{"compound": "Ga2YLi3O6", "space_group": "P-31m", "method": "r2SCAN+rVV10", "unit cell volume (24 atoms) [Å³]": 259.9}
{"compound": "Li3CrO4(OH)", "space_group": "R3m", "method": "r2SCAN+rVV10", "unit-cell volume (hexagonal axes, 30 atoms) [Å³]": 381.6}
{"compound": "CuPt2Co5", "space_group": "P3m1", "method": "DFT (PBEsol)", "conventional cell volume (Z = 1) [Å³]": 96.52}
{"compound": "GaTi4C3 MAX phase", "method": "DFT (r2SCAN)", "unit-cell volume (16 atoms) [Å³]": 190.4}
{"compound": "Pd6MnNb", "space_group": "P4/mmm", "method": "DFT (PBEsol)", "conventional cell volume [Å³]": 117.4, "number of formula units Z": 1, "volume per atom [Å³]": 14.67}
{"compound": "Al3B3Sb4As2", "space_group": "P3m1", "method": "hybrid DFT (HSE06)", "volume of the conventional unit cell (Z = 1) [Å³]": 259.4}
{"compound": "BePtSi3", "space_group": "R3m", "method": "DFT (r2SCAN)", "unit cell volume (hexagonal axes, Z = 3) [Å³]": 241.6}
{"compound": "MoO3", "space_group": "Pbcm", "method": "PET-OMAD-S (machine-learned potential)", "unit cell volume (16 atoms) [Å³]": 224.6, "volume per atom [Å³]": 14.04}